compound, symmetry, theory, Drude plasma frequency in the a direction [eV], ωp (E ∥ c) [eV]
IrLaGe₃, "I4mm, No. 107", r2SCAN, 3.6, 4.2